## orthorhombic Cs$_2$Mn$_3$Te$_4$ in Ibam, orthorhombic
r2SCAN meta-GGA results
total magnetic moment: 0.00 μB/formula unit

## AgCd2GaTe4 in I-42m
r2SCAN+rVV10 results
total magnetic moment: 0.00 μB/formula unit

## K2TlClF4 in P4/mmm
r2SCAN meta-GGA results
total magnetic moment: 0.00 μB/formula unit

## trigonal NbReSSe$_3$ in P3m1, trigonal
rVV10 results
total magnetic moment: 0.25 μB/formula unit

## monoclinic Ba$_2$LaTeO$_6$ in C2/m, monoclinic
r2SCAN meta-GGA results
total magnetic moment: 0.54 μB/formula unit

## trigonal Ca$_2$AuH$_3$ in P$\bar{3}$m1, trigonal
r2SCAN meta-GGA results
total magnetic moment: 0.00 μB/formula unit

## Rb2TlTb3S6 in C2/m
DFT (PBEsol) results
remark: another spin order may be lower
total magnetic moment: 18.0 μB/formula unit

## monoclinic Sr$_2$CoO$_3$Br in P2$_1$/m, monoclinic
r2SCAN+U+rVV10 results
total magnetic moment: 0.00 μB/formula unit

## monoclinic RbSiHS in P2$_1$/m, monoclinic
r2SCAN+rVV10 results
total magnetic moment: 0.00 μB/formula unit

## Mn2Fe5Pt in Amm2
revPBE results
remark: another spin order may be lower
total magnetic moment: 16.44 μB/formula unit

## orthorhombic Mn$_2$Co$_2$Ni$_3$ in Cmmm, orthorhombic
DFT (PBEsol) results
remark: not the ground state
total magnetic moment: 7.91 μB/formula unit

## monoclinic Mg$_4$InSbTe$_4$ in P2$_1$, monoclinic
HSE06 hybrid DFT results
total magnetic moment: 0.00 μB/formula unit

## monoclinic PbGaNpO$_5$ in C2/c, monoclinic
r2SCAN meta-GGA results
total magnetic moment: 2.0 μB/formula unit

## monoclinic KLiCrO$_4$ in Cc, monoclinic
r2SCAN meta-GGA results
total magnetic moment: 0.00 μB/formula unit

## tetragonal NpSbTe in P4/nmm, tetragonal
DFT (PBEsol) results
remark: other calculations of this phase find no net moment
total magnetic moment: 3.75 μB/formula unit

## tetragonal Fe$_6$Co$_6$PtNi in P4mm, tetragonal
DFT-LDA results
remark: another spin order may be lower
total magnetic moment: 27.58 μB/formula unit

## tetragonal NbSiSb in P4/nmm, tetragonal
r2SCAN meta-GGA results
total magnetic moment: 0.00 μB/formula unit

## orthorhombic Ni$_2$BiSbO$_8$ in Imm2, orthorhombic
DFT-LDA results
remark: another spin order may be lower
total magnetic moment: 1.74 μB/formula unit

## cubic AgGaCr$_4$Se$_8$ in F$\bar{4}$3m, cubic
r2SCAN meta-GGA results
total magnetic moment: 12.00 μB/formula unit

## Rh2P in Fm-3m
r2SCAN meta-GGA results
total magnetic moment: 0.00 μB/formula unit

## tetragonal CsIn$_5$Te$_8$ in I$\bar{4}$m2, tetragonal
r2SCAN meta-GGA results
total magnetic moment: 0.00 μB/formula unit

## Zr5TiAu2 in P-4m2
r2SCAN meta-GGA results
total magnetic moment: 0.00 μB/formula unit

## NiCO3 in R-3c
optB88-vdW results
remark: in its own antiferromagnetic order
total magnetic moment: 0.00 μB/formula unit

## tetragonal LuCo$_2$ in I4$_1$/amd, tetragonal
HISS results
total magnetic moment: 1.86 μB/formula unit

## Pb5Bi4Sn2Te11Se2 in P-1
r2SCAN meta-GGA results
total magnetic moment: 0.00 μB/formula unit

## cubic SiO$_2$ in I2$_1$3, cubic
r2SCAN meta-GGA results
total magnetic moment: 0.00 μB/formula unit

## monoclinic MnPSe$_3$ in C2/m, monoclinic
r2SCAN0 results
total magnetic moment: 0.00 μB/formula unit

## rhombohedral Ba$_6$Ru$_2$N$_6$O in R$\bar{3}$, rhombohedral
r2SCAN meta-GGA results
remark: other calculations of this phase find no net moment
total magnetic moment: 2.14 μB/formula unit

## monoclinic GeTa$_2$O$_6$ in Cc, monoclinic
r2SCAN+rVV10 results
total magnetic moment: 0.00 μB/formula unit

## orthorhombic RbPO$_3$ in Pnma, orthorhombic
r2SCAN meta-GGA results
total magnetic moment: 0.00 μB/formula unit

## Ca6HfO8 in Fm-3m
r2SCAN meta-GGA results
total magnetic moment: 0.00 μB/formula unit

## tetragonal ZrNi$_4$As$_2$ in P4$_2$/mnm, tetragonal
r2SCAN meta-GGA results
total magnetic moment: 0.57 μB/formula unit